{"formula": "bismuth selenochloride", "sg": "Pnma", "xc": "r2SCAN+rVV10", "density ρ [g/cm3]": 6.74, "energy relative to competing phases [meV per atom]": -34, "cohesive energy E_c [eV per atom]": 3.01}
{"formula": "NaIr2P2", "sg": "I4/mmm", "xc": "DFT (r2SCAN)", "density ρ [g/cm3]": 8.53, "cohesive energy E_c [eV per atom]": 5.05, "density of states at the Fermi energy [per eV per atom]": 0.22}